Computed values

Crystal	Symmetry	Case	Method	HSE06 lattice thermal conductivity κ_lat at 300 K, averaged over x, y and z [W m⁻¹ K⁻¹]	Lowest principal lattice thermal conductivity (LTC) at 300 K from an HSE06 phonon BTE calculation [W m⁻¹ K⁻¹]	Ratio of maximum to minimum directional lattice thermal conductivity at 300 K from the Boltzmann transport equation with HSE06	Mode-averaged relative phonon linewidth ⟨Γ/ω⟩ (HSE06 + BTE, 300 K) [%]	Coherence fraction κC/κL at 300 K (HSE06, BTE) [%]
Ga1 N1 O2 Zn2	P6_3mc	temperature: 300	Boltzmann equation in the hybrid HSE06	52.8	41.33	1.41	0.80	0.00